Calculated properties

HfVN$_{2}$ [P$\bar{6}$, no. 174] | PET-OMat-S (machine-learned potential) | cell volume V: 132.0 Å³ | number of formula units Z: 3
Ta2O5 [Pmmn] | PET-OMAD-S (machine-learned potential) (remark: doubtful) | unit cell volume: 192.9 Å³ | number of formula units Z: 2 | volume per atom: 13.78 Å³
KScSe$_{4}$ [P4/nbm, no. 125] | r2SCAN+rVV10 | unit cell volume (Z = 2): 295.9 Å³ | volume per atom: 24.66 Å³
Co$_{16}$B$_{15}$ [Cm, no. 8] | r²SCAN | unit cell volume: 480.5 Å³ | number of atoms in the cell: 62
HfVO$_{4}$ [F222, no. 22] | GGA-PBEsol | conventional cell volume: 292.7 Å³ | number of formula units Z: 4
ZrNi$_{4}$Sn [F$\bar{4}$3m, no. 216] | r²SCAN | volume of the conventional unit cell (Z = 4): 324.2 Å³
ThIrBi [F$\bar{4}$3m, no. 216] | r²SCAN | unit cell volume (Z = 4): 318.2 Å³
C [P6$_{3}$/mmc, no. 194] | r2SCAN+rVV10 | unit cell volume (12 atoms): 106.8 Å³
rock-salt GaP [Fm$\bar{3}$m, no. 225] | WC | unit cell volume: 132.6 Å³ | number of atoms in the cell: 8
NbSSe [P$\bar{3}$m1, no. 164] | PBE+D3(BJ) | unit cell volume (Z = 2): 119.8 Å³ | volume per atom: 19.96 Å³
Rb$_{2}$MgSnTe$_{4}$ [I$\bar{4}$2m, no. 121] | r2SCAN+rVV10 | cell volume: 574.6 Å³ | number of atoms in the cell: 16
Ba$_{8}$InAl$_{2}$ [Immm, no. 71] | r²SCAN | unit cell volume (Z = 2): 954.6 Å³
Cr3GaB4 [Pmmm] | GGA-PBE | cell volume: 70.37 Å³ | number of atoms in the cell: 8
Zr6N5 [C2/m] | r²SCAN | volume of the unit cell (22 atoms): 289.7 Å³ | volume per atom: 13.17 Å³
YScHfSe$_{5}$ [Fddd, no. 70] | r2SCAN+rVV10 | volume of the unit cell (128 atoms): 3374 Å³
LaY5Rh6 [Immm] | r²SCAN | volume of the unit cell: 490.6 Å³ | number of atoms in the cell: 24